formula, symmetry, theory, remark, result
Ca₄NaSiS₄, Pban, r2SCAN, -, unit cell volume 1842 Å³; number of formula units Z 8; volume per atom 23.02 Å³
AgKCsSb, Ama2, vdW-DF3-opt2, -, unit cell volume (Z = 4) 597.1 Å³
Ga3B2Sb5, R3m, PBEsol, -, "unit cell volume (hexagonal axes, Z = 3) 720.8 Å³"
RuNaRb₂Br₆, P3̄m1, r2SCAN, -, unit cell volume 334.2 Å³; number of formula units Z 1
Ga₉Cu₁₁, P2/m, r2SCAN, -, unit cell volume 273.6 Å³; number of atoms in the cell 20; volume per atom 13.68 Å³
GaFe, Cmcm, PBEsol, not the ground state, unit cell volume 99.68 Å³; number of atoms in the cell 8; volume per atom 12.46 Å³
InSc₂N₃, Immm, PBEsol, -, unit cell volume (12 atoms) 140.0 Å³
Ga₃InP₂As₂, P3m1, r2SCAN, -, unit cell volume 182.8 Å³; number of formula units Z 1; volume per atom 22.85 Å³
Sn₂Pd₂Nd, I4/mmm, MACE-MPA-0 (machine-learned potential), -, unit cell volume (Z = 2) 230.7 Å³
AlCs₃O₃, P2₁/c, r2SCAN, -, unit cell volume 662.8 Å³; number of formula units Z 4
Ag4Zn2InGa, Cmmm, rMS-RPBEl, -, unit cell volume 272.8 Å³; number of formula units Z 2
Ba₄SrCaN₂Bi₂, Cmmm, HSE06, -, unit cell volume 629.6 Å³; number of formula units Z 2
Ru₂GeSi, Fm3̄m, LDA, -, unit cell volume 203.1 Å³; number of formula units Z 4
ZnCaSiTe₄, I4̄, PBEsol, -, unit cell volume 450.0 Å³; number of atoms in the cell 14
antifluorite sodium monosulfide, Fm3̄m, PET-OMat-S (machine-learned potential), -, unit cell volume (12 atoms) 283.3 Å³; volume per atom 23.61 Å³
InPdMg₅, P4/mmm, r2SCAN, -, unit cell volume 147.9 Å³; number of formula units Z 1; volume per atom 21.14 Å³
WCdN₂, P6₃/mmc, GAM, -, unit cell volume 97.84 Å³; number of formula units Z 2
Ni₂TiO₄ (nickel orthotitanate), Fd3̄m, r2SCAN+U, -, unit cell volume 582.4 Å³; number of formula units Z 8
Al₈Ni₄Li, I4/mmm, r2SCAN+rVV10, -, unit cell volume 355.7 Å³; number of atoms in the cell 26; volume per atom 13.68 Å³
Ni₂Co₃RuTa₂, Cmmm, SevenNet-l3i5 (machine-learned potential), -, unit cell volume (16 atoms) 203.6 Å³
tetragonal rutile tin(IV) oxide, -, MS2, -, unit cell volume 72.75 Å³; number of formula units Z 2
B₅NPSb₃, Cm, PBEsol, -, unit cell volume (20 atoms) 277.6 Å³
BeMg₃, P6₃/mmc, PBE, -, unit cell volume 148.6 Å³; number of formula units Z 2
Cr₄Nb₂C₃, C2/m, r2SCAN, -, unit cell volume 221.6 Å³; number of atoms in the cell 18
K2NiF4-type ZrSr₂O₄, -, rigid-ion Morse (force field), -, unit cell volume 221.7 Å³; number of atoms in the cell 14; volume per atom 15.84 Å³
Mn₆Se₄TeS, Cm, PET-OMat-S (machine-learned potential), -, unit cell volume 631.0 Å³; number of atoms in the cell 24
BaSrAg2, P4/nmm, r2SCAN+rVV10, -, unit cell volume 280.7 Å³; number of formula units Z 2
Al₂TlP₃, I4̄m2, PET-OMat-S (machine-learned potential), -, unit cell volume (12 atoms) 276.2 Å³; volume per atom 23.02 Å³
RuSrGe₃, I4mm, r2SCAN, -, unit cell volume (Z = 2) 202.8 Å³
Zr₅Si₃C, P6₃/mcm, r2SCAN, -, unit cell volume 311.6 Å³; number of formula units Z 2; volume per atom 17.31 Å³
Cu₂Ba₄Sb₃P, Cm, HSE06, -, unit cell volume (20 atoms) 662.0 Å³
AlIn₄P₃Sb₂, I4̄m2, r2SCAN+D3(BJ)-ATM, -, unit cell volume 557.4 Å³; number of formula units Z 2